compound, symmetry, functional, result
K2Hf(PO4)2, P-3, DFT-r2SCAN, conventional cell volume (13 atoms) 207.6 Å³; volume per atom 15.97 Å³
Ca2Mo3O8, P63mc, DFT-HSE06, unit-cell volume (Z = 2) 324.0 Å³; volume per atom 12.46 Å³
antiperovskite Ce3AlN, -, r2SCAN+rVV10, volume of the unit cell (Z = 1) 116.1 Å³
CuTaS2, P-3m1, DFT-r2SCAN, unit cell volume 135.6 Å³; number of atoms in the cell 8
LuY7Cr8Te8O48, P-1, r2SCAN+U, unit cell volume (Z = 1) 880.6 Å³
CdHg2Se3, Cc, DFT-PBEsol, unit-cell volume (24 atoms) 689.0 Å³
Ba2HfS4, I4/mmm, r2SCAN+rVV10, volume of the unit cell 381.5 Å³; number of atoms in the cell 14
Li3NbS4, P-43m, vdW-DF, unit-cell volume (Z = 1) 224.3 Å³; volume per atom 28.04 Å³
Hf2Ta2B2C3, P-3m1, DFT-r2SCAN, volume of the unit cell (9 atoms) 98.82 Å³
Ba3BeN2O, P4/mmm, DFT (LDA), volume of the unit cell (Z = 1) 138.1 Å³
Ba2ZnWO6, Fm-3m, WC, conventional cell volume (40 atoms) 530.8 Å³; volume per atom 13.27 Å³
K4PtPd, R-3m, DFT-PBEsol, unit-cell volume (hexagonal axes) 649.8 Å³; number of atoms in the cell 18
CaSiBr, P-6m2, r2SCAN+rVV10, cell volume V 164.7 Å³; number of formula units Z 2
CaMgAu2, P4/mmm, DFT-r2SCAN, cell volume 82.03 Å³; number of atoms in the cell 4; volume per atom 20.51 Å³
gamma-Si3N4, Fd-3m, SevenNet-l3i5+D3(BJ) (machine-learned potential), volume of the unit cell 464.3 Å³; number of formula units Z 8; volume per atom 8.291 Å³
Na2Ca2AsP, P-4m2, DFT-PBEsol, volume of the unit cell 156.7 Å³; number of formula units Z 1; volume per atom 26.12 Å³
Al4GaNPAs3, Cm, DFT-r2SCAN, conventional cell volume 389.9 Å³; number of formula units Z 2; volume per atom 19.49 Å³
NbSeTe, P-6m2, PBE+D3(BJ), conventional cell volume (6 atoms) 138.9 Å³; volume per atom 23.15 Å³
PdPt3Si4, Amm2, MACE-MPA-0 (machine-learned potential), unit cell volume (Z = 2) 229.7 Å³; volume per atom 14.36 Å³
C10H12As2, P-1, PET-OMat-S+D3(BJ) (machine-learned potential), unit-cell volume 498.3 Å³; number of atoms in the cell 48
BaHgBi, P63/mmc, DFT-PBEsol, unit cell volume (Z = 2) 201.7 Å³
La2Ag3In, Cm, DFT-r2SCAN, unit cell volume 303.9 Å³; number of atoms in the cell 12
K2TiS3, Cmcm, r2SCAN+rVV10, cell volume 622.6 Å³; number of formula units Z 4
SrSe2, I4/mmm, DFT-PBEsol, cell volume (Z = 2) 173.2 Å³